Calculated properties

| compound | symmetry | functional | remark | magnetic moment [μB/formula unit] |
|---|---|---|---|---|
| MgSb(AsF3)(BF4)2F3 | R3 | rev-vdW-DF2 | - | 0.00 |
| SrCu3Mn4O12 | Im-3, cubic | DFT (r2SCAN) | - | 15.0 |
| Cd2AlSbTe2 | P3m1, trigonal | r2SCAN+rVV10 | - | 0.00 |
| HoZrCo4 | F-43m, cubic | DFT (r2SCAN) | 4f moments left out | 3.57 |